Simulation summary

PbBr2 (Fm-3m, #225) by RPBE → volume of the unit cell (12 atoms) 432.8 Å³, volume per atom 36.07 Å³
Ti5W3C4 (R3m, #160) by PET-MAD-S 1.6 (machine-learned potential) → volume of the unit cell (hexagonal axes) 458.5 Å³, number of formula units Z 3
Pb3Hg3SeTe4S (Cm, #8) by PBEsol → volume of the unit cell 791.0 Å³, number of formula units Z 2
AlSBr (Pmn21) by optB88-vdW → volume of the unit cell 153.7 Å³, number of formula units Z 2, volume per atom 25.61 Å³
pyrite-type CdSe2 by PBEsol → volume of the unit cell 289.6 Å³, number of atoms in the cell 12, volume per atom 24.13 Å³
Li4GeO3(O2) (Pm, #6) by r2SCAN → volume of the unit cell 167.6 Å³, number of atoms in the cell 20
BaCuPuTe4 (P21/m, #11) by r2SCAN+rVV10 → volume of the unit cell 434.6 Å³, number of formula units Z 2, volume per atom 31.04 Å³
Bi3Sb2S2 (R-3m, #166) by r2SCAN+rVV10 → volume of the unit cell (hexagonal axes) 613.4 Å³, number of atoms in the cell 21, volume per atom 29.21 Å³
Na2MnCl6 (P42/mnm, #136) by PBE → volume of the unit cell (Z = 2) 463.0 Å³, volume per atom 25.72 Å³
LaAl2SiSn (P3m1, #156) by r2SCAN+SOC → volume of the unit cell (5 atoms) 122.3 Å³, volume per atom 24.46 Å³
Hf3B2 (P4/mbm, #127) by mBEEF → volume of the unit cell 141.1 Å³, number of formula units Z 2
Cs3Li2Cl5 (Imm2) by PET-OMAD-S (machine-learned potential) → volume of the unit cell (20 atoms) 563.0 Å³
hexagonal close-packed Pd by MS2 → volume of the unit cell (2 atoms) 29.32 Å³, volume per atom 14.66 Å³
GdPt (Pnma, #62) by r2SCAN0 → volume of the unit cell (Z = 4) 181.1 Å³, volume per atom 22.64 Å³
alpha-Ti (P63/mmc) by PBE → volume of the unit cell 34.69 Å³, number of atoms in the cell 2
NaAlSn2O6 (R3, #146) by MACE-MPA-0 (machine-learned potential) → volume of the unit cell (hexagonal axes) 347.7 Å³, number of atoms in the cell 30